Task: estimate the r²SCAN, an upper bound result for rhombohedral VAgO₃ in #161.
Answer: energy gain from the polar distortion 96.2 meV per atom